First-principles data

Compound & Symmetry & Functional & Result \\
\hline
Ti$_5$In$_4$Al & P4/mmm, No. 123 & r²SCAN & conventional cell volume (10 atoms) 183.5 Å³; volume per atom 18.35 Å³ \\
CaMgSn$_2$O$_6$ & R3, No. 146 & r²SCAN & conventional cell volume (hexagonal axes) 367.2 Å³; number of formula units Z 3 \\
ScMnNiRh & Pmmm, No. 47 & GGA-PBEsol & conventional cell volume 56.16 Å³; number of atoms in the cell 4 \\
RbTa$_8$C$_4$Se$_8$ & R3m, No. 160 & r²SCAN & conventional cell volume (hexagonal axes, Z = 3) 1354 Å³; volume per atom 21.49 Å³ \\